First-principles data

[DFT-r2SCAN] RuO2 (P42/mnm), +3% biaxial strain in the (001) plane, other dimensions held: near-Fermi-level density of states (DOS, window half-width ≈ 0.2 eV) = 0.557 states/eV per atom, ΔE vs. the undeformed cell = 32.33 meV atom⁻¹, average in-plane stress (σxx + σyy)/2 (tensile > 0) = 15.36 GPa
[optB86b-vdW] hafnium tungsten nitride HfWN2 (P-6m2, #187): near-Fermi-level density of states (DOS, window half-width ≈ 0.2 eV) = 0.173 states/eV per atom, mean Fermi velocity ⟨vF⟩ = 2.742 10⁵ m/s, polarization-averaged intraband plasma energy = 1.862 eV, in-plane Drude plasma frequency = 2.202 eV, ħω_p,c = 0.841 eV, direction-averaged ρλ = 43.50 10⁻¹⁶ Ω m²